DFT results

Within r2SCAN, orthorhombic GeHfO8Si2 [Pmmm, orthorhombic] is found to have a cell volume V (12 atoms) of 113.4 Å³ and a volume per atom of 9.451 Å³.
cubic FeIrTa6 [Pm-3, cubic] was studied in HSE06, where its volume of the conventional unit cell (Z = 1) equals 131.7 Å³.
Within r2SCAN, monoclinic K3MgO6SbSr [C2, monoclinic] is found to have a volume of the conventional unit cell (Z = 2) of 355.0 Å³.
trigonal N2NbSc [P-3m1, trigonal] was studied in PBEsol, where its cell volume V (Z = 4) equals 171.2 Å³ and its volume per atom equals 10.70 Å³.
In5As4Sb [R3m] was studied in LDA, where its unit-cell volume (hexagonal axes) equals 861.2 Å³ and its number of atoms in the cell equals 30.
rhombohedral AsIn4P3 [R3m, rhombohedral] was studied in r2SCAN, where its conventional cell volume (hexagonal axes) equals 634.1 Å³, its number of atoms in the cell equals 24 and its volume per atom equals 26.42 Å³.
hexagonal GaInO3 [P61, hexagonal] was studied in HSE06, where its unit cell volume (Z = 6) equals 480.4 Å³.
Within r2SCAN, Mo2SiGe [Cmmm] is found to have a unit-cell volume (8 atoms) of 118.8 Å³.
Li3NbO4 [C2/m] was studied in AM05, where its unit-cell volume equals 149.8 Å³, its number of atoms in the cell equals 16 and its volume per atom equals 9.360 Å³.
hexagonal As4MgPd6 [P-6m2, hexagonal] was studied in r2SCAN, where its volume of the unit cell equals 181.9 Å³, its number of atoms in the cell equals 11 and its volume per atom equals 16.54 Å³.
Within r2SCAN, monoclinic NaO3V [Cc, monoclinic] is found to have a unit cell volume (Z = 4) of 221.4 Å³.
monoclinic HgS2Te3Zn4 [Cm, monoclinic] was studied in HSE06, where its cell volume equals 524.3 Å³, its number of formula units Z equals 2 and its volume per atom equals 26.22 Å³.
Within CHGNet 0.3.0 (machine-learned potential), cubic Pt3W [Pm-3m, cubic] is found to have a cell volume V of 62.31 Å³ and a number of atoms in the cell of 4.
Within AM05, GePtO4 [Cmmm] is found to have a unit cell volume (Z = 2) of 123.7 Å³.
rhombohedral C2N2NbScZr2 [R-3m, rhombohedral] was studied in r2SCAN, where its cell volume V (hexagonal axes, 24 atoms) equals 286.1 Å³.
Within r2SCAN, monoclinic Al2AsP [Pm, monoclinic] is found to have a unit cell volume (12 atoms) of 259.6 Å³ and a volume per atom of 21.63 Å³.
Mg(BH4)2 [P-4n2] was studied in r2SCAN+rVV10, where its unit-cell volume (Z = 2) equals 180.2 Å³.
Hf2N2O [I4/mmm] was studied in PET-MAD-S 1.6 (machine-learned potential), where its unit cell volume (Z = 2) equals 174.2 Å³.
Within r2SCAN, orthorhombic Mn6SiV5 [Cmmm, orthorhombic] is found to have a cell volume V of 315.8 Å³ and a number of atoms in the cell of 24.
rhombohedral Fe8SiZr3 [R-3m, rhombohedral] was studied in r2SCAN, where its cell volume (hexagonal axes, 36 atoms) equals 511.2 Å³.
Co3Al2Si [P-3m1] was studied in r2SCAN, where its unit cell volume equals 65.88 Å³, its number of atoms in the cell equals 6 and its volume per atom equals 10.98 Å³.
Within PET-OMat-S (machine-learned potential), B8 BaO is found to have a volume of the unit cell (4 atoms) of 85.75 Å³ and a volume per atom of 21.44 Å³.
Within HSE06, trigonal AgGaS2 [P3m1, trigonal] is found to have a cell volume of 75.90 Å³, a number of atoms in the cell of 4 and a volume per atom of 18.98 Å³.
tetragonal Hf4NiTa5 [P4/mmm, tetragonal] was studied in PET-OMat-S (machine-learned potential), where its unit cell volume (Z = 1) equals 191.7 Å³.
monoclinic Hf3S2Se3Te [Cm, monoclinic] was studied in HSE06+D3(BJ), where its volume of the unit cell equals 426.4 Å³ and its number of atoms in the cell equals 18.
Within r2SCAN, hexagonal Ga2LaPt3 [P6/mmm, hexagonal] is found to have a volume of the conventional unit cell of 109.8 Å³, a number of atoms in the cell of 6 and a volume per atom of 18.30 Å³.
tetragonal CuRu [I41/amd, tetragonal] was studied in PET-OMat-S (machine-learned potential), where its volume of the conventional unit cell equals 103.3 Å³ and its number of atoms in the cell equals 8.
Within r2SCAN, rhombohedral Cu6Y2Zn11 [R-3m, rhombohedral] is found to have a cell volume V (hexagonal axes) of 833.9 Å³ and a number of formula units Z of 3.
Within PBEsol, D019 AlTi3 is found to have a volume of the conventional unit cell of 128.7 Å³ and a number of atoms in the cell of 8.
Within PET-OMat-S (machine-learned potential), monoclinic H2NNa [P21/m, monoclinic] is found to have a conventional cell volume (Z = 2) of 79.75 Å³.
monoclinic MoSe [P21/m, monoclinic] was studied in r2SCAN+rVV10, where its volume of the conventional unit cell (Z = 40) equals 1544 Å³.
orthorhombic HfPt2V [Imma, orthorhombic] was studied in HSE06, where its volume of the conventional unit cell equals 261.7 Å³, its number of atoms in the cell equals 16 and its volume per atom equals 16.35 Å³.